First-principles data

compound & symmetry & functional & energy above hull [meV/atom] & cohesive energy [eV/atom] & states at Fermi level [per eV per atom] & unenhanced Sommerfeld coefficient [mJ/(mol K²)] & density [g/cm³] & formation energy with spin-orbit coupling [eV/atom] \\
\hline
Ba2Ir2Si2B & C2/m & r2SCAN & 37 & 5.60 & 0.33 & 5.46 & 7.55 & -0.752 \\
Hf$_2$Li$_2$S$_6$U & C2/m, no. 12 & r2SCAN & 60 & 5.29 & 0.33 & 8.6 & 5.93 & -1.728 \\
Al$_4$Au$_3$RhY$_2$ & P$\bar{4}$m2, no. 115 & r2SCAN & 65 & 4.66 & 0.53 & 12.5 & 8.61 & -0.860 \\
Y3SbS & Pnma & r2SCAN+rVV10 & 30 & 5.28 & 0.41 & 4.80 & 5.52 & -1.499 \\